| Formula | Symmetry | Method | Vibrational free energy (50 K) [meV/atom] | Vibrational free energy (100 K) [meV/atom] | Vibrational free energy (200 K) [meV/atom] | Vibrational free energy (298 K) [meV/atom] | Vibrational free energy (1000 K) [meV/atom] |
|---|---|---|---|---|---|---|---|
| HAsTeO$_{5}$ | P2$_{1}$/c | r2SCAN+rVV10 | 99 | 97 | 88 | 72 | -167 |